Computed values

[PBEsol+DMFT] (11-20)-oriented Pt3Ni surface (R-3m), 5.4 Å film: largest lasting moment of a d shell in the paramagnet = 0.836 μB, largest instantaneous moment of a d shell = 1.072 μB
[r²SCAN] La5Y6Sc (C2/m): density = 5.07 g/cm³
[r²SCAN] Nb3Sn0.75Rh0.25 (Pm-3n), chemically disordered alloy: mean nearest neighbour distances (Nb–Sn) = 2.96 Å, mean nearest neighbour distances (Nb–Rh) = 2.90 Å
[LDA] CS2 (P4_2/mnm), +2.25% biaxial strain in the (001) plane: electron effective mass = 0.83 m_e
[r²SCAN] Y3IrAl3Ge2 (P-62m): mean interband ε2 from 800 to 2500 nm = 10
[HSE06] MgHg2ZnTe4 (R3m), bismuth-on-tellurium substitution (next to 3 Hg and 1 Zn), 1 in 16 (remark: doubtful): net spin moment of the cell = 0.000 μB, largest spin moment on one atom = 0.000 μB
[r²SCAN] Ba2CaRuO6 (Fm-3m): field gradient Vzz (Ba) = 0.00 ×10²¹ V/m², field gradient Vzz (Ca) = 0.00 ×10²¹ V/m², field gradient Vzz (Ru) = 0.00 ×10²¹ V/m², field gradient Vzz (O) = 3.69 ×10²¹ V/m², field gradient's asymmetry (O) = 0.00, quadrupole coupling size (O) = 2.28 MHz
[r²SCAN] SrCaAuGa (R3m): density of states within about 0.2 eV of the Fermi level = 0.673 states/eV per atom, mean Fermi velocity = 4.452 10⁵ m/s, Drude plasma energy (mean over directions) = 3.971 eV, Drude plasma energy (in the basal plane) = 4.061 eV, Drude plasma energy (along c) = 3.784 eV, resistivity times mean free path, ρλ (mean over directions) = 18.70 10⁻¹⁶ Ω m²
[HSE06] SrHgHf2O6 (Cmcm): calculated least direct gap = 3.57 eV, calculated band gap with spin-orbit coupling = 3.55 eV
[HSE06] (10-11)-oriented Ag3AuS2 surface (R32), terminated by Ag over S, from the bulk band edges: surface electron affinity = 4.13 eV
[r2SCAN + SOC] CaSn2O4 (Imma), free holes: Seebeck coefficient at 900 K (doping 1e+18 per cm³) = 703 μV/K, Seebeck coefficient at 900 K (doping 1e+19 per cm³) = 505 μV/K, Seebeck coefficient at 900 K (doping 1e+20 per cm³) = 310 μV/K, Seebeck coefficient at 900 K (doping 1e+21 per cm³) = 132 μV/K
[HISS] CaGa2B2O7 (R32), at 2 GPa: volume = 13.4 Å³/atom